First-principles data

formula  symmetry  theory  remark  result
Ni6SiAs  P4/mmm  HISS  -  unit cell volume (Z = 1) 84.17 Å³
L12 trinickel aluminide  -  SevenNet-l3i5 (machine-learned potential)  -  unit cell volume 45.00 Å³; number of atoms in the cell 4; volume per atom 11.25 Å³
Ti2SnO5  Pmmn  r²SCAN  -  unit cell volume 205.6 Å³; number of formula units Z 2
Hf2TiSeS5  P1  rVV10  -  unit cell volume 200.3 Å³; number of atoms in the cell 9
selenium  C2/m  MACE-MPA-0 (machine-learned potential)  doubtful: it relaxed to a cell whose proportions differ from the given one's by over 8%  unit cell volume 140.8 Å³; number of atoms in the cell 6
RuCo3NiSi10  Imm2  r²SCAN  -  unit cell volume (Z = 2) 391.2 Å³
RbSb2O3I  R3m  r²SCAN  -  unit cell volume (hexagonal axes, 21 atoms) 562.4 Å³
CsCoF3  P63/mmc  r²SCAN+U  -  unit cell volume (10 atoms) 180.8 Å³
FeCoSn2Si2  C2  DFT-LDA  -  unit cell volume 175.7 Å³; number of formula units Z 2
SiGeS2  Cm  HSE06+D3(BJ)  -  unit cell volume 177.2 Å³; number of formula units Z 2
ordered Cd0.4Zn0.6Te0.2S0.2Se0.6  Pm  GGA-PBEsol  -  unit cell volume 500.3 Å³; number of atoms in the cell 20
Pb2HfO6  P2/c  r²SCAN  -  unit cell volume (Z = 4) 475.6 Å³
barium carbonate  R32  vdW-DF-cx  -  unit cell volume (hexagonal axes, 15 atoms) 253.0 Å³
Sr2Ni4Sn3Sb  P-4m2  r²SCAN  -  unit cell volume (Z = 1) 207.7 Å³
Ga2Al2N3P  Cmm2  PET-OMAD-S (machine-learned potential)  -  unit cell volume (Z = 2) 207.6 Å³; volume per atom 12.98 Å³
Zr3Ti2NiSb3  P63/mcm  r²SCAN  -  unit cell volume 349.2 Å³; number of atoms in the cell 18
CoTcF6  R-3  r²SCAN+U  -  unit cell volume (hexagonal axes, Z = 3) 314.2 Å³
L12 Cu3Au  Pm-3m  revPBE+D3  -  unit cell volume 50.20 Å³; number of atoms in the cell 4; volume per atom 12.55 Å³
Fe3Co2Ni2  R3m  r²SCAN  -  unit cell volume (hexagonal axes) 235.4 Å³; number of atoms in the cell 21
ordered GaP0.8As0.2  R3m  HISS  -  unit cell volume (hexagonal axes, 30 atoms) 614.0 Å³
TaPd6Al  P4/mmm  EAM (force field)  -  unit cell volume 123.6 Å³; number of atoms in the cell 8; volume per atom 15.45 Å³
Fe3Co2Pd  P4/mmm  SevenNet-0 (machine-learned potential)  -  unit cell volume 74.67 Å³; number of formula units Z 1
LaHgGa2Al4  P4/mmm  TM  -  unit cell volume 159.8 Å³; number of formula units Z 1
hexagonal yttrium orthoaluminate  P63/mmc  GGA-PBEsol  -  unit cell volume (Z = 2) 116.5 Å³